Formula & Space group & Case & Method & Result \\
\hline
Ca3PSb & Pmmn, #59 & - & HSE06 & formation energy -1.18 eV per atom \\
AgGa3As2Se2 & P-4m2, #115 & - & r2SCAN & mean electron effective mass 0.06 electron masses \\
Y4Ga3Si & Pmm2, #25 & - & r2SCAN & volume 23.3 Å³ per atom \\
NbW2S4Te2 & Cm & - & r2SCAN+D3(BJ) & volume 20.8 Å³ per atom \\
CoGa2GeO6 & C2/c & - & r2SCAN+U & Neel temperature 9.8 K; mean field temperature 22 K; Curie Weiss temperature 16 K; magnon bandwidth 7.0 meV; fastest magnon speed 0.54 km/s; slowest magnon speed 0.32 km/s \\
Zr3Fe3N & Fd-3m, #227 & - & r2SCAN & site moments (Zr) -0.23 μB \\
AlBP2 & P-4m2, #115 & at the lattice parameters of AlBAs2 & PET-OMat-S (machine-learned potential) & lowest optical phonon at the zone centre (negative if imaginary) 128.9 cm⁻¹ \\
Ti5Si2Bi & I4/mcm, #140 & - & r2SCAN & permittivity at 633 nm (ε1) 4.8; permittivity at 633 nm (ε2) 18 \\
NaBaIrH6 & F-43m, #216 & - & r2SCAN & mean on site force constant (Na) 18 N/m; mean on site force constant (Ba) 101 N/m; mean on site force constant (Ir) 508 N/m; mean on site force constant (H) 92 N/m \\
Rb2CePaSe4 & P2/m, #10 & - & r2SCAN+rVV10 & resistivity times mean free path along worst axis 166 ×10⁻¹⁶ Ω m²; spin polarisation of current 98 % \\
YZrRhCu & F-43m, #216 & - & r2SCAN & reflectance (450 nm) 34 %; reflectance (550 nm) 47 %; reflectance (633 nm) 49 %; reflectance (650 nm) 49 % \\
ErCd3 & Cmcm, #63 & - & r2SCAN & resistivity times mean free path along worst axis 21.7 ×10⁻¹⁶ Ω m² \\